Computed values

BaZn2As2 (space group P-3m1)
functional: r²SCAN
unit cell volume: 120.4 Å³
number of formula units Z: 1

FeOsO4 (space group C2/m)
functional: PBE+U
unit-cell volume: 262.3 Å³
number of atoms in the cell: 24

Sr2TlInBr6 (space group R3)
functional: r²SCAN
unit cell volume (hexagonal axes): 1174 Å³
number of atoms in the cell: 30
volume per atom: 39.13 Å³

La3Pt2AuIn3 (space group P-62m)
functional: r²SCAN
unit cell volume: 220.1 Å³
number of atoms in the cell: 9
volume per atom: 24.46 Å³

ordered Cs0.5K0.5SbO2 (space group C2)
functional: B3PW91
unit-cell volume: 391.0 Å³
number of atoms in the cell: 16
volume per atom: 24.43 Å³

Pt3Te4Se2 (space group R3)
functional: rev-vdW-DF2
unit cell volume (hexagonal axes): 636.3 Å³
number of atoms in the cell: 27

Pt2IrNiSi4 (space group Pm)
functional: MACE-MPA-0 (machine-learned potential)
cell volume V (Z = 1): 114.8 Å³

LiCaYMg3N4 (space group P1)
functional: r2SCAN+rVV10
volume of the conventional unit cell: 249.8 Å³
number of atoms in the cell: 20

Co3Al (space group I4/mmm)
functional: SOGGA
volume of the unit cell: 87.07 Å³
number of atoms in the cell: 8

2H-YCuO2 (space group P63/mmc)
functional: r2SCAN+U+rVV10
volume of the conventional unit cell: 121.8 Å³
number of atoms in the cell: 8

NaSbSe2 (space group R-3m)
functional: GGA-PBEsol
conventional cell volume (hexagonal axes): 304.0 Å³
number of formula units Z: 3

Hf4ZnInC2 (space group P-6m2)
functional: r²SCAN
cell volume (Z = 1): 135.6 Å³

HgSO4 (space group Pmn21)
functional: revTPSS
volume of the conventional unit cell: 156.8 Å³
number of formula units Z: 2
volume per atom: 13.07 Å³

Ca4PtAu (space group C2/c)
functional: SevenNet-0 (machine-learned potential)
unit cell volume: 710.1 Å³
number of atoms in the cell: 24

ordered InAs0.5Sb0.5 (space group P3m1)
functional: r2SCAN+D3(BJ)
unit-cell volume (4 atoms): 125.3 Å³

Y6NiSi2S14 (space group P3)
functional: r²SCAN
unit cell volume: 473.6 Å³
number of formula units Z: 1